| Compound | Symmetry | Method | Remark | Result |
|---|---|---|---|---|
| Zr3Cd3Cu2 | P-62m | PET-OMAD-S (machine-learned potential) | doubtful: it relaxed to a cell whose proportions differ from the given one's by over 8% | unit cell volume (Z = 1) 148.9 Å³ |
| AgAuIn4 | P-6m2 | DFT (PBEsol) | - | unit-cell volume (6 atoms) 132.7 Å³ |
| Zr3C2O | C2/m | SevenNet-0 (machine-learned potential) | - | cell volume 310.0 Å³; number of atoms in the cell 24 |
| Sc3Mg3Co | Fd-3m | r2SCAN meta-GGA | - | volume of the conventional unit cell (112 atoms) 2429 Å³ |
| Ta2Ni3 | P4/nmm | DFT (PBEsol) | - | conventional cell volume 132.9 Å³; number of atoms in the cell 10 |
| NiRhAgCu3 | I4/mmm | r2SCAN meta-GGA | - | unit cell volume (24 atoms) 306.4 Å³ |
| Rb2NaLiZn2Se4 | C222 | PET-OMat-S (machine-learned potential) | - | volume of the unit cell 533.5 Å³; number of formula units Z 2 |
| KAlSi | P4/nmm | r2SCAN meta-GGA | - | volume of the unit cell (Z = 2) 149.3 Å³ |
| hexagonal perovskite CsMgCl3 | - | DFT (PBE) | - | unit cell volume (Z = 2) 301.0 Å³ |
| LiPSe2 | Cm | MACE-MPA-0+D3(BJ) (machine-learned potential) | - | unit-cell volume (8 atoms) 153.5 Å³; volume per atom 19.19 Å³ |
| MgTaO3F | Amm2 | r2SCAN meta-GGA | - | cell volume 137.4 Å³; number of formula units Z 2; volume per atom 11.45 Å³ |
| OsAsSb | Pmn21 | PET-OMat-S+D3(BJ) (machine-learned potential) | - | conventional cell volume (6 atoms) 114.6 Å³ |
| SiGe9 | R3m | DFT (PBE) | - | volume of the unit cell (hexagonal axes, 30 atoms) 711.6 Å³ |
| In2AlP3 | I-4m2 | GFN1-xTB (tight binding) | - | volume of the unit cell 294.7 Å³; number of formula units Z 2 |
| LaRhAs | P63/mmc | rev-vdW-DF2 | - | unit cell volume 133.4 Å³; number of formula units Z 2 |
| Y2MnCrO6 | P21/c | r²SCAN+U | - | unit cell volume 222.8 Å³; number of formula units Z 2; volume per atom 11.14 Å³ |